Computed values

Calculations on In2SnMoO8 [Cmmm] with DFT-HSE06 yield a calculated least direct gap of 2.64 eV, a calculated band gap with spin-orbit coupling of 2.26 eV and a calculated least direct gap with spin-orbit coupling of 2.64 eV.
With DFT-HSE06, we obtain for Mg2Be3(PO4)3(OH)·6H2O [P6_3] a calculated least direct gap of 7.43 eV.
With DFT-HSE06, we obtain for AsTeS2 [P1] a calculated least direct gap of 2.47 eV.
With r2SCAN+U, we obtain for Fe21Ti9O40 [P1] a calculated least direct gap of 1.11 eV.
Calculations on antifluorite sodium monosulfide with DFT-HSE06 yield a calculated least direct gap of 3.53 eV and a calculated band gap with spin-orbit coupling of 3.51 eV.
With DFT-HSE06, we obtain for CsTlNiF6 [Imma] a calculated least direct gap of 3.14 eV and a calculated band gap with spin-orbit coupling of 3.09 eV.
With DFT-r2SCAN, we obtain for AcAlIrO6 [P312] a calculated least direct gap of 0.78 eV and a calculated band gap with spin-orbit coupling of 0.63 eV.
Calculations on caesium tin iodide [Pnma] with DFT-HSE06 yield a calculated least direct gap of 1.06 eV, a calculated band gap with spin-orbit coupling of 0.72 eV and a calculated least direct gap with spin-orbit coupling of 0.72 eV.
Calculations on Rb2NaCeBr6 [P21/c] with DFT-HSE06 yield a calculated least direct gap of 4.83 eV.
Calculations on LiHI3 [P-1] with DFT-HSE06 yield a calculated least direct gap of 2.74 eV, a calculated band gap with spin-orbit coupling of 2.26 eV and a calculated least direct gap with spin-orbit coupling of 2.54 eV.
Calculations on Ce4NpS10 [I4/m] with DFT-HSE06 yield a calculated least direct gap of 1.73 eV.
Calculations on CsCuH2 [R-3m] with DFT-HSE06 yield a calculated least direct gap of 1.55 eV and a calculated band gap with spin-orbit coupling of 1.25 eV.